DFT-r2SCAN run on trigonal Fe5Ir (P-3m1) finished: bulk modulus = 202 GPa
DFT-r2SCAN run on Y2Rh4Ge3 (Cmce) finished: formation energy = -0.9 eV/atom
DFT-r2SCAN run on cubic La2NiGa6 (Fm-3m) finished: plasma frequency = 3.97 eV, rms Fermi velocity = 5.94 ×10⁵ m/s, resistivity times mean free path = 20.0 ×10⁻¹⁶ Ω m²
DFT-r2SCAN run on trigonal Ba4LaTiNb3O15 (P3m1) finished: energy above hull = 15 meV/atom, cohesive energy = 6.57 eV/atom, density = 6.25 g/cm³
r2SCAN and r2SCAN+rVV10 run on CuInSiTe4 (I-4) finished: electronic permittivity = 9.78, ionic permittivity = 2.04, refractive index = 3.13, birefringence = 0.002, reflectance below the gap = 0.266, electronic polarisability = 38.4 Å³ per formula unit
DFT-HSE06 run on Ca2BiVO6 (Cmc21), Sn on Bi's site finished: transition level above valence band (+1/0) = 2.20 eV, transition level below conduction band (+1/0) = 2.01 eV, transition level above valence band (0/-1) = 2.28 eV, transition level below conduction band (0/-1) = 1.93 eV
DFT-r2SCAN run on monoclinic ZnTeO4 (P2/c) finished: bulk modulus = 148 GPa
r2SCAN with HSE06 band edges run on monoclinic CuNb3O8 (P2_1/c), oxygen self-interstitial, in the growth regime where the defect forms most readily (remark: further charges may be stable) finished: formation energy with Fermi level at valence band top (charge -1) = 2.46 eV, formation energy with Fermi level at valence band top (charge -2) = 3.35 eV
r2SCAN+rVV10 run on TiAlN2(001) [P4/mmm] [rock salt (100)]/ThOTe(001) [P4/nmm] stack finished: shortest distance across = 2.92 Å, interface dipole = -2.84 eV
r2SCAN+SOC run on Ni2Pd3Zn (Cmmm) finished: spin magnetisation = 0.31 T
DFT-r2SCAN run on rhombohedral Ca3Cd3PdO8 (R-3m) finished: volume = 14 Å³/atom
r2SCAN+rVV10 run on hexagonal Pr3MnBi5 (P6_3/mcm) finished: reflectance (450 nm) = 51 %, reflectance (550 nm) = 53 %, reflectance (633 nm) = 53 %, reflectance (650 nm) = 53 %
revTPSS run on rhombohedral Zn3Al2Te6 (R3) finished: calculated widest gap near the Fermi level = 1.759 eV, calculated gap between filled and empty levels = 1.759 eV
r2SCAN+rVV10 run on KLaP2Se6 (P21/c) finished: bulk modulus = 27 GPa
DFT-r2SCAN run on rhombohedral CaLa2Co (R-3m) finished: states at the Fermi level per eV per atom of its element (Ca 3d) = 0.68, states at the Fermi level per eV per atom of its element (La 5d) = 0.89, states at the Fermi level per eV per atom of its element (La 4f) = 0.073, states at the Fermi level per eV per atom of its element (Co 3d) = 0.26
r2SCAN+rVV10 run on tetragonal GdYZr2Sb2 (I4mm) finished: states at Fermi level with spin-orbit coupling = 0.67 per eV per atom
r2SCAN+rVV10 run on rhombohedral CsYIn2I6 (R3) finished: electrons per atom (filled shells, I 5p) = 5.4, band centre from the valence band top (filled shells, I 5p) = -2.45 eV
DFT-r2SCAN run on rhombohedral Cd4BeS4Se (R3m) finished: lowest optical phonon at the zone centre (negative if imaginary) = 25.06 cm⁻¹
DFT-r2SCAN run on Chevrel phase HoMo6Se8 finished: bulk modulus = 81 GPa
DFT-r2SCAN run on tetragonal Ti2Ni2GaSb (I-42d) finished: mean on site force constant (Ti) = 163 N/m, mean on site force constant (Ni) = 172 N/m, mean on site force constant (Ga) = 138 N/m, mean on site force constant (Sb) = 215 N/m
DFT-HSE06 run on orthorhombic ScRh2Si2 (Fmmm) finished: density of states within about 0.4 eV of the Fermi level = 0.309 states/eV per atom
DFT-HSE06 run on orthorhombic BaAgAuSe2 (Cmme) finished: calculated least direct gap = 1.45 eV, calculated band gap with spin-orbit coupling = 1.26 eV, calculated least direct gap with spin-orbit coupling = 1.38 eV
DFT-r2SCAN run on bazirite (BaZrSi3O9), (10-12) slab finished: surface energy = 1.4 J/m2
r2SCAN+U run on monoclinic CoSbF5 (C2/c) finished: largest spin moment within a sphere = 2.61 μB, mean spin splitting in the top 1 eV of filled states = 0.042 eV, mean spin splitting in the bottom 1 eV of empty states = 0.042 eV, best other order less best altermagnet = 0.1 meV per magnetic atom